Computed values

Within GGA-PBEsol, WSiAs (space group P4/nmm, no. 129) is found to have a D(E) averaged from about 0.2 eV below to about 0.2 eV above EF of 0.503 states/eV per atom, a VRH shear modulus G of 85.17 GPa, a modulus of elasticity (Hill average) of 221.5 GPa, an elastic stiffness coefficient c11 of 241.5 GPa, an elastic stiffness coefficient c12 of 163.3 GPa and an elastic stiffness coefficient c13 of 137.1 GPa.